DFT results

MS-PBEl predicts that Ga2AlB2N5 (Cm) (remark: doubtful) has a hole mass (harmonic mean over directions) of 0.809 m_e.